With DFT-r2SCAN, we obtain for Y4PNS2 (No. 10) a mean distance from the P site to its 6 nearest neighbours of 2.697 Å.